First-principles data

MACE-MPA-0+D3(BJ) (machine-learned potential) predicts that cubic rubidium lead triiodide has a cell volume of 249.9 Å³ and a number of atoms in the cell of 5.